DFT results

We ran PBEsol+D3(BJ) on Cs1 K1 Li4 Rb2 Te4 (I4mm, No. 107) and found that its computed bandgap energy is 2.2 eV.
We ran DD-r2SCANH with spin-orbit coupling on I6 O18 Rb2 Ti1 (R-3, No. 148) and found that its computed bandgap energy is 4.9 eV.
When Zr3HfSi4 (Pm) is calculated with HSE, the computed bandgap energy is 0.0 eV.
When Ba4 Ge2 S7 Se1 (P1, No. 1) is calculated with RS-DDH, the computed bandgap energy is 3.7 eV.